According to r2SCAN, monoclinic Ag$_4$In$_5$Ga (space group C2/m, No. 12) has a ⟨q$_{Bader}$⟩(Ag) of -0.29 e, a ⟨q$_{Bader}$⟩(In) of 0.19 e and a ⟨q$_{Bader}$⟩(Ga) of 0.19 e.
At the r2SCAN level, tetragonal CaNiRuAs$_2$ (space group I$\bar{4}$m2, No. 119) shows a ⟨q$_{Bader}$⟩(Ca) of 1.44 e, a ⟨q$_{Bader}$⟩(Ni) of 0.05 e, a ⟨q$_{Bader}$⟩(Ru) of -0.22 e and a ⟨q$_{Bader}$⟩(As) of -0.63 e.
At the r²SCAN+rVV10 level, triclinic C$_{30}$H$_{22}$ (space group P$\bar{1}$, No. 2) shows a ⟨q$_{Bader}$⟩(C) of -0.04 e and a ⟨q$_{Bader}$⟩(H) of 0.05 e.
According to r2SCAN, triclinic Rh$_7$PtGa$_4$ (space group P$\bar{1}$, No. 2) has a ⟨q$_{Bader}$⟩(Rh) of -0.30 e, a ⟨q$_{Bader}$⟩(Pt) of -0.51 e and a ⟨q$_{Bader}$⟩(Ga) of 0.65 e.
At the r2SCAN level, tetragonal LaGa$_2$Al$_2$ (space group P4/nmm, No. 129) shows a ⟨q$_{Bader}$⟩(La) of 1.41 e, a ⟨q$_{Bader}$⟩(Ga) of -1.70 e and a ⟨q$_{Bader}$⟩(Al) of 1.00 e.
According to r²SCAN+rVV10, orthorhombic Ba$_3$Pd$_2$Sb$_3$ (space group Cmcm, No. 63) has a ⟨q$_{Bader}$⟩(Ba) of 1.23 e, a ⟨q$_{Bader}$⟩(Pd) of -0.74 e and a ⟨q$_{Bader}$⟩(Sb) of -0.74 e.
According to r2SCAN, Hf2TiNi4Sb4 (space group I-42m) has a ⟨q$_{Bader}$⟩(Hf) of 1.61 e, a ⟨q$_{Bader}$⟩(Ti) of 1.42 e, a ⟨q$_{Bader}$⟩(Ni) of -0.75 e and a ⟨q$_{Bader}$⟩(Sb) of -0.40 e.
At the r2SCAN level, monoclinic Pd$_6$Pt$_3$Cu (space group P2$_1$/m, No. 11) shows a ⟨q$_{Bader}$⟩(Pd) of 0.03 e, a ⟨q$_{Bader}$⟩(Pt) of -0.15 e and a ⟨q$_{Bader}$⟩(Cu) of 0.28 e.